Calculated properties

[hybrid DFT (HSE06)] F6NiSr (No. 166): optical permittivity ε_opt = 2.82, index of refraction = 1.68, optical birefringence = 0.091, sub-bandgap reflectance = 0.064, αe = 8.69 Å³ per formula unit
[r2SCAN+rVV10] PbSnTe2 (No. 160): Vzz(Pb) = -3.87 ×10²¹ V/m², EFG asymmetry parameter η at the Pb site = 0.00, Vzz(Sn) = -1.85 ×10²¹ V/m², EFG asymmetry parameter η at the Sn site = 0.00